Simulation summary

monoclinic VSnSe4 [C2/m]; r2SCAN+D3(BJ); volume of the unit cell: 557.6 Å³; number of formula units Z: 4
tetragonal Fe2CoMn2Ni [P4mm]; r2SCAN+rVV10; volume of the unit cell: 74.04 Å³; number of atoms in the cell: 6; volume per atom: 12.34 Å³
orthorhombic MgPd2Zn [Immm]; PBEsol; volume of the unit cell: 115.8 Å³; number of formula units Z: 2
orthorhombic PtAg3 [Pnnm]; PBE; volume of the unit cell (Z = 2): 136.6 Å³